Compound	Space group	Method	Result
Cu7S4	Pnma	HSE06	unit cell volume 687.3 Å³; number of formula units Z 4
Tl2MnF6	F-43m	r²SCAN+U	cell volume V (Z = 4) 621.7 Å³
AsTe3	Cmmm	r²SCAN+rVV10	unit cell volume 228.2 Å³; number of formula units Z 2; volume per atom 28.53 Å³
WTeSe	P-3m1	r²SCAN+rVV10	unit cell volume (12 atoms) 276.5 Å³
LaNi2Ge2	I4/mmm	rVV10	cell volume 180.3 Å³; number of formula units Z 2; volume per atom 18.03 Å³
ScRh	P4/mmm	BLYP	volume of the conventional unit cell (Z = 1) 35.06 Å³
BeV4Se8	F-43m	r²SCAN	cell volume V (Z = 4) 1031 Å³; volume per atom 19.83 Å³
KH2N	P21212	PET-OMAD-S (machine-learned potential)	unit cell volume 100.4 Å³; number of formula units Z 2; volume per atom 12.55 Å³